* NOCl (Pnma): r2SCAN+D4 formation energy per atom -0.1 eV atom⁻¹